DFT results

MoSeO4 (space group Cmmm) by PET-OMat-S (machine-learned potential) (remark: not the ground state) → cell volume 143.8 Å³, number of atoms in the cell 12, volume per atom 11.98 Å³
BaSrSb (space group Imm2) by DFT-PBE → cell volume (12 atoms) 497.4 Å³
PmP2O6Br (space group P-1) by r2SCAN+rVV10 → cell volume (20 atoms) 364.6 Å³
ZrTa2C3 (space group Pmmn) by MACE-MPA-0 (machine-learned potential) → cell volume (12 atoms) 140.7 Å³, volume per atom 11.73 Å³
VMn4Ga3 (space group P4/mmm) by DFT (r2SCAN) → cell volume (8 atoms) 113.7 Å³, volume per atom 14.21 Å³
Zr2CuSi4 (space group Cmcm) by DFT-PBEsol → cell volume 437.2 Å³, number of formula units Z 4, volume per atom 15.61 Å³
Mg4SnSe4Te (space group R3m) by PET-OMat-S (machine-learned potential) → cell volume (hexagonal axes, Z = 3) 700.6 Å³
tetragonal perovskite barium titanate by DFT (r2SCAN) → cell volume 64.73 Å³, number of atoms in the cell 5
Ni2AgSn (space group Fm-3m) by DFT-PBE → cell volume 236.7 Å³, number of formula units Z 4
scheelite lutetium niobate by DFT-PBEsol → cell volume 281.7 Å³, number of atoms in the cell 24
double perovskite Ba2NiMoO6 (space group Fm-3m) by DFT-PBEsol → cell volume (40 atoms) 510.8 Å³, volume per atom 12.77 Å³
FeIr3 (space group P2/m) by SevenNet-l3i5 (machine-learned potential) → cell volume 55.39 Å³, number of atoms in the cell 4